We ran MACE-MPA-0 (machine-learned potential) on a neutral chromium-on-gallium antisite defect (Cr_Ga) in GaCr₄Nb (No. 216) (vs. pure elements, 24 atoms/cell) and found that its formation enthalpy is 0.96 eV.

We ran HSE06 on the neutral phosphorus vacancy (V_P) in Cu₃Na₂FrP₂ (No. 166) (vs. pure elements, 32 atoms/cell) (remark: doubtful: it includes the strain energy of another functional's geometry) and found that its formation enthalpy is 3.23 eV.

We ran r2SCAN on the neutral nitrogen vacancy (V_N) in ordered MgGe₀.₅Si₀.₅N₂ (No. 31) (4b site (0.24, 0.81, 0.09), under N-rich conditions) and found that its formation enthalpy is 3.96 eV.

We ran r2SCAN+U on the neutral oxygen vacancy (Vac_O) in V₅Ba₅O₁₄ (No. 12) (4i, frac. coords. 0.33 0 0.01, μ_O at the O-rich limit) and found that its formation enthalpy is 5.23 eV.